{"formula": "Rb2CuCl4", "sg": "Cmce", "xc": "r²SCAN+rVV10", "magnetic moment [μB/atom]": 0.14}
{"formula": "CuC6H8O4·2H2O", "sg": "P-1", "xc": "r²SCAN+rVV10", "electrons per atom (filled shells, O 2p)": 4.8, "band centre from the valence band top (filled shells, O 2p) [eV]": -4.11}